DFT results

CoSi (space group P21/c, no. 14) was studied in DFT (r2SCAN), where its electric field gradient V_zz at Co equals -1.78 ×10²¹ V/m², its Co-site field-gradient asymmetry parameter equals 0.10, its size of the Co NMR quadrupolar coupling C_Q equals 18.1 MHz, its highest nuclear quadrupole resonance frequency of cobalt equals 3.87 MHz, its electric field gradient V_zz at Si equals 2.39 ×10²¹ V/m² and its Si-site field-gradient asymmetry parameter equals 0.62. Cd3O2S (space group Cc, no. 9) was studied in hybrid DFT (HSE06), where its calculated energy gap equals 1.15 eV. Within DFT (r2SCAN), In3Sn (space group Immm, no. 71) is found to have an interband contribution to ε_2 at 3 eV of 4.6 and an interband contribution to ε_2 at 5 eV of 1.4. K2MgBe2Se4 (space group C2/m, no. 12) was studied in r2SCAN shifted to the HSE06 gap, where its n(0) equals 2.16, its electronic dielectric constant equals 4.67, its real part of the complex refractive index at 589 nm equals 2.24, its birefringence in the long-wavelength limit equals 0.054, its birefringence at 589 nm equals 0.063 and its Abbe's number equals 20. Within DFT (r2SCAN), the Mössbauer signal from 193Ir nuclei in Zr2TaIr3 (space group Immm, no. 71) is found to have an average isomer shift relative to Ir metal of 1.68 mm/s. Within DFT (r2SCAN), Zr2Fe3W (space group R-3m, no. 166) is found to have an enthalpy of formation of -0.07 eV atom⁻¹. Within r2SCAN+rVV10, RbNa(NH2)2 (space group Pnma) is found to have a Rb 4p electron count per atom (filled states) of 6.0, a DOS-weighted average of E − E_VBM over occupied Rb 4p states of -10.63 eV, a N 2p electron count per atom (filled states) of 4.5, a DOS-weighted average of E − E_VBM over occupied N 2p states of -2.47 eV, a H 1s electron count per atom (filled states) of 0.4 and a DOS-weighted average of E − E_VBM over occupied H 1s states of -5.60 eV. Within r2SCAN+U+rVV10, MnGa2Cl4 (space group Pbam) is found to have a m_e* of 0.68 m₀. the (1 0 0) Li2TlMnBr6 surface (space group P-1, no. 2) (film thickness 15.6 Å) was studied in DFT (LDA) (remark: doubtful: the cells may differ in a second way, such as a distortion that only some of them made, so their differences needn't come from the stated change), where its valence band maximum below the vacuum level equals 6.19 eV. Within DFT (r2SCAN), ordered Sr0.5Ca0.5AuGe (space group P-3m1, no. 164) is found to have a Re ε_r at 633 nm wavelength of -4.8 and a dielectric loss factor ε″ at 633 nm wavelength of 13. Within DFT (r2SCAN), Cd2ZnS3 (space group Imm2) is found to have a m_e* (DOS) of 0.17 m₀, a N_C (300 K) of 1.8e+18 per cm³, an energy separation to the next conduction band of 2.58 eV, a hole eff. mass of 0.80 m₀, a hole density-of-states effective mass of 1.2 m₀ and a VB effective density of states at room temperature of 3.4e+19 per cm³. a film of face-centered cubic Ag(100) on rhombohedral CdCN2(01-12) was studied in r2SCAN+rVV10 (remark: this method failed a lab check: work of separation), where its ideal work of separation equals 0.81 J m-2. Within hybrid DFT (HSE06), Lu2SiAt2 (space group R-3m, no. 166) is found to have a calculated lowest direct bandgap of 1.05 eV and a calculated electronic band gap E_g with SOC included of 0.00 eV. Within r2SCAN+rVV10, Cs2LiTbCl6 (space group Fm-3m) (remark: 4f levels left out) is found to have an E_hull of 0.0 meV atom⁻¹ and a volumetric mass density of 3.80 g/cc. Within DFT (r2SCAN), Y2Ir3Ga (space group P63/mmc) is found to have a bulk modulus B of 176 GPa. Within DFT (r2SCAN), an oxygen divacancy (V_{O}–V_{O}) in cubic Sc2O3 (space group Ia-3, no. 206) is found to have a lowest energy found at a separation of 4.2 Å relative to the nearest-neighbor pair (charge state +4) of 0.77 eV, a lowest energy found at a separation of 4.34 Å relative to the nearest-neighbor pair (charge state +4) of 0.07 eV and a lowest energy found at a separation of 4.48 Å relative to the nearest-neighbor pair (charge state +4) of -0.18 eV. Within DFT (r2SCAN), Li3AgPu2S6 (space group C2/m, no. 12) is found to have an Ag 4d electron count per atom (filled states) of 9.8, a DOS-weighted average of E − E_VBM over occupied Ag 4d states of -3.12 eV, a Pu 6d electron count per atom (filled states) of 2.4, a Pu 5f electron count per atom (filled states) of 5.1, a DOS-weighted average of E − E_VBM over occupied Pu 5f states of -1.50 eV and a S 3p electron count per atom (filled states) of 4.7. Within DFT (r2SCAN), TiV3Mo3 (space group P-1, no. 2) is found to have a Ti-3d N(E_F) per eV per Ti atom of 0.87, a V-3d N(E_F) per eV per V atom of 1.17 and a Mo-4d N(E_F) per eV per Mo atom of 0.52. Substitutional Zn on the Al site (Zn_{Al}) (next to 8 Al, 4 Co, 1 Cu and 1 Ru) in RuCo3CuAl3 (space group P4mm, no. 99) (1/12 substitution) was studied in PBEsol+DMFT, where its largest lasting magnetic moment of any d shell in the paramagnetic regime equals 1.252 μB and its maximum instantaneous local moment of a d shell equals 1.725 μB. CaZrO3 (space group I4/mcm) was studied in DFT (r2SCAN), where its E_hull equals 73 meV atom⁻¹, its atomization energy per atom equals 6.78 eV atom⁻¹ and its volumetric mass density equals 4.52 g/cc. Measurements on CaZrO3 (perovskite type, Pnma) find a density of 4.621 g/cm³ (X-ray cell volume). Within DFT (r2SCAN), Mn3Pd12Ga (space group P4mm, no. 99) is found to have a volumetric mass density of 10.57 g/cc, a signed distance to the hull of all other phases (positive above) of 12 meV atom⁻¹, an atomization energy per atom of 4.24 eV atom⁻¹ and a DOS at E_F of 0.80 per eV per atom. Within r2SCAN+U+rVV10, CsCuMn2I8 (space group P-3, no. 147) is found to have a size of the Cu NMR quadrupolar coupling C_Q of 1.90 MHz, a highest nuclear quadrupole resonance frequency of copper of 0.949 MHz, an electric field gradient V_zz at Mn of -0.58 ×10²¹ V/m², a Mn-site field-gradient asymmetry parameter of 0.00, a size of the Mn NMR quadrupolar coupling C_Q of 4.67 MHz and a highest nuclear quadrupole resonance frequency of manganese of 1.40 MHz. BaInGe (space group P63/mmc, no. 194) was studied in DFT (r2SCAN), where its reflectance trough wavelength equals 670 nm and its reflectance at the dip minimum equals 39 %. In10SnS14 (space group Pm) was studied in r2SCAN shifted to the HSE06 gap, where its refractive index n_b at 589 nm equals 3.04, its 589 nm refractive index along an indicatrix axis inclined at 46° to a equals 3.14 and its refractive index (589 nm, 35° from c) equals 3.18.